1. TiNi3Zn4 [R-3m]: PBEsol total spin moment 0.00 μB per formula unit
2. CuSi₂₃O₄₈ [C2, monoclinic]: r²SCAN (remark: the magnetic order is undecided) total spin moment 3.00 μB per formula unit
3. GeAsS3Cl [C2/m]: HSE06+D3 total spin moment 0.00 μB per formula unit
4. TaCrInO₆ [P4₂nm, tetragonal]: r2SCAN+U total spin moment 2.00 μB per formula unit